a dielectric-dependent hybrid with spin–orbit coupling run on β-In0.25Ga1.75O3–β-Al0.75In0.25GaO3 heterointerface (substrate: β-Al0.75In0.25GaO3(001)) (remark: this method failed a lab check: barrier for holes) finished: valence-band edge of β-In0.25Ga1.75O3 above that of β-Al0.75In0.25GaO3 = 0.036 eV
HSE06 with spin–orbit coupling run on In0.25Ga0.75As0.0625P0.9375–In0.25Al0.75As heterointerface (substrate: In0.125Al0.875As(001)) finished: valence-band edge of In0.25Ga0.75As0.0625P0.9375 above that of In0.25Al0.75As = 0.0666 eV, calculated bandgap of In0.25Al0.75As = 1.90 eV
a dielectric-dependent hybrid with spin–orbit coupling run on LaScO3–La0.5Bi0.5GaO3 heterointerface (substrate: KNbO3(001)) finished: valence-band edge of LaScO3 above that of La0.5Bi0.5GaO3 = -0.618 eV, calculated bandgap of LaScO3 = 6.197 eV, calculated bandgap of La0.5Bi0.5GaO3 = 4.118 eV
HSE06 with spin–orbit coupling run on InAs0.6875P0.3125/CdSe on In0.125Ga0.875Sb(110) finished: valence-band edge of InAs0.6875P0.3125 above that of CdSe = 0.746 eV, calculated bandgap of InAs0.6875P0.3125 = 0.299 eV, calculated bandgap of CdSe = 1.342 eV
a dielectric-dependent hybrid with spin–orbit coupling run on SrSnO3/Ba0.5Pb0.5Hf0.75Ti0.25O3 on Ba0.5Pb0.5Hf0.75Ti0.25O3(001) finished: valence-band edge of SrSnO3 above that of Ba0.5Pb0.5Hf0.75Ti0.25O3 = -0.998 eV, calculated bandgap of SrSnO3 = 4.061 eV, calculated bandgap of Ba0.5Pb0.5Hf0.75Ti0.25O3 = 3.719 eV
a dielectric-dependent hybrid with spin–orbit coupling run on SrGeO3/PbSn0.25Ti0.75O3 on SrTiO3(001) finished: valence-band edge of SrGeO3 above that of PbSn0.25Ti0.75O3 = -0.934 eV, calculated bandgap of SrGeO3 = 2.21 eV, calculated bandgap of PbSn0.25Ti0.75O3 = 2.54 eV
HSE06 with spin–orbit coupling run on GaAs0.9375P0.0625–In0.4375Al0.25Ga0.3125P heterointerface (substrate: GaAs(001)) finished: valence-band edge of GaAs0.9375P0.0625 above that of In0.4375Al0.25Ga0.3125P = 0.586 eV, calculated bandgap of GaAs0.9375P0.0625 = 1.354 eV, calculated bandgap of In0.4375Al0.25Ga0.3125P = 2.169 eV
HSE06 with spin–orbit coupling run on Ge–In0.4375Al0.4375Ga0.125P heterointerface (substrate: Ge(110)) finished: valence-band edge of Ge above that of In0.4375Al0.4375Ga0.125P = 1.282 eV, calculated bandgap of Ge = 0.716 eV, calculated bandgap of In0.4375Al0.4375Ga0.125P = 2.187 eV
HSE06 with spin–orbit coupling run on ZnS0.0625Te0.9375/InP0.6875Sb0.3125 on InAs(110) finished: valence-band edge of ZnS0.0625Te0.9375 above that of InP0.6875Sb0.3125 = -0.270 eV, calculated bandgap of ZnS0.0625Te0.9375 = 1.855 eV
HSE06 with spin–orbit coupling run on In0.625Ga0.375As0.5625P0.4375/In0.5Al0.5As0.375P0.625 on InP(001) finished: valence-band edge of In0.625Ga0.375As0.5625P0.4375 above that of In0.5Al0.5As0.375P0.625 = 0.282 eV, calculated bandgap of In0.625Ga0.375As0.5625P0.4375 = 0.915 eV
HSE06 with spin–orbit coupling run on Al0.1875Ga0.8125N–In0.1875Ga0.8125N heterointerface (substrate: Al0.1875Ga0.8125N(0001)) (remark: this method failed a lab check: barrier for holes) finished: valence-band edge of Al0.1875Ga0.8125N above that of In0.1875Ga0.8125N = -0.445 eV